Calculated properties

Formula  Symmetry  Case  Theory  S (AMSET, p = 10¹⁹ cm⁻³, T = 900 K) [μV/K]  (S²σ)_max for hole doping (AMSET, T = 900 K) [μW/(cm K²)]  Maximum p-type power factor along the best axis at 900 K from AMSET [μW/(cm K²)]  AMSET p-type PF_best/PF_worst at 900 K and the optimal doping for the best axis  Dimensionless figure of merit at 900 K, optimized over hole concentration, for an assumed phonon thermal conductivity
Mg4TiN4  Cmcm, orthorhombic  temperature: 900, bands: hse06, carriers: holes, doping: 19  AMSET without the carriers' screening of phonons (r2SCAN's bands fitted to HSE06's, with spin-orbit coupling)  618  6.9  11.4  2.6  0.54